Mn2CoGe2 in Pmma, no. 51
functional: r²SCAN
cell volume (10 atoms): 143.1 Å³

GeSiO4 in Imm2, no. 44
functional: PET-MAD-S 1.6 (machine-learned potential)
cell volume: 447.2 Å³
number of formula units Z: 4

ZrWSi in Pnma, no. 62
functional: r²SCAN
cell volume (12 atoms): 202.1 Å³
volume per atom: 16.84 Å³

rock-salt LiBr
functional: r2SCAN+SOC
cell volume: 164.4 Å³
number of formula units Z: 4

Ti4IrAg in P4/mmm, no. 123
functional: PET-OMat-S (machine-learned potential)
cell volume (Z = 1): 99.30 Å³
volume per atom: 16.55 Å³

rhombohedral Bi2Se3 in R-3m
functional: r2SCAN+rVV10
cell volume (hexagonal axes, Z = 3): 436.4 Å³

Sb4H3Cl9 in Pm
functional: r2SCAN+D4
cell volume (16 atoms): 443.7 Å³
volume per atom: 27.73 Å³

RhTeCl in C2/m, no. 12
functional: r2SCAN+rVV10
cell volume: 279.2 Å³
number of formula units Z: 4

ScTa4Fe5 in P4/mmm
functional: r²SCAN
cell volume: 145.0 Å³
number of atoms in the cell: 10

Li3Al2Nb3O12 in R-3
functional: r²SCAN
cell volume (hexagonal axes, Z = 6): 1189 Å³

CaZnMnF6 in P-31c, no. 163
functional: r2SCAN+U
cell volume (18 atoms): 234.4 Å³

Pb5Zr4TiO15 in Cm, no. 8
functional: r²SCAN
cell volume: 719.0 Å³
number of atoms in the cell: 50

Ca3SiO5 in I4/mcm, no. 140
functional: MACE-MPA-0 (machine-learned potential)
cell volume (Z = 4): 455.9 Å³

InBi in P4/nmm
functional: MS0
cell volume (Z = 2): 119.7 Å³

Ba2AcPuO6 in P21/c
functional: r²SCAN
cell volume (20 atoms): 360.2 Å³
volume per atom: 18.01 Å³

Ti5Sn in Cmmm, no. 65
functional: GGA-PBEsol
cell volume: 206.9 Å³
number of formula units Z: 2

MgScNO in P4/mmm
functional: WC
cell volume: 42.30 Å³
number of atoms in the cell: 4
volume per atom: 10.57 Å³

ZrTiTa4Mo6 in C2/m, no. 12
functional: optPBE-vdW
cell volume: 409.6 Å³
number of formula units Z: 2

stibnite-type Bi2S3
functional: r2SCAN+rVV10
cell volume (20 atoms): 501.8 Å³

Al2BP3 in P3m1, no. 156
functional: GGA-PBEsol
cell volume (6 atoms): 104.7 Å³

Mn8Co in I4/mmm, no. 139
functional: r²SCAN
cell volume (Z = 2): 252.5 Å³

VRe in P21/m
functional: SOGGA
cell volume (4 atoms): 54.48 Å³

Zr4AlC2P in P-6m2
functional: r²SCAN
cell volume: 133.1 Å³
number of atoms in the cell: 8

Cd3Hg5Se4Te4 in R3m, no. 160
functional: GGA-PBEsol
cell volume (hexagonal axes, 48 atoms): 1515 Å³

Mg5Nb4O15 in P1, no. 1
functional: r²SCAN
cell volume: 264.2 Å³
number of formula units Z: 1

SrRuO4 in Cmc21, no. 36
functional: r²SCAN
cell volume: 334.3 Å³
number of atoms in the cell: 24

karrooite (MgTi2O5)
functional: rigid-ion Morse (force field)
cell volume: 372.8 Å³
number of atoms in the cell: 32

WPt in P4/mmm, no. 123
functional: PET-OMat-S (machine-learned potential)
cell volume: 31.18 Å³
number of atoms in the cell: 2

Ag2S in Cmcm, no. 63
functional: GGA-PBEsol
cell volume (12 atoms): 232.6 Å³
volume per atom: 19.39 Å³

BiMn2O6 in P-31m
functional: r2SCAN+U
cell volume (Z = 1): 100.3 Å³

Lu3Mg2N4 in R-3m, no. 166
functional: GGA-PBEsol
cell volume (hexagonal axes): 341.0 Å³
number of formula units Z: 3
volume per atom: 12.63 Å³

ordered Pd4Se0.5S0.5 in P-4, no. 81
functional: PET-MAD-S 1.6 (machine-learned potential)
cell volume: 154.6 Å³
number of atoms in the cell: 10
volume per atom: 15.46 Å³